First-principles data

Fe3O4 (Cmcm), start: HSE06 | spin-polarised G0W0@HSE06 (with PBEsol+U's spin-orbit coupling added) | band gap by G0W0 from HSE06 with spin-orbit coupling: 1.33 eV | splitting of the conduction edge between the spins by G0W0 from HSE06 with spin-orbit coupling: 0.00 eV | margin from the conduction edge up to the lowest empty d level by G0W0 from HSE06 with spin-orbit coupling: 0.00 eV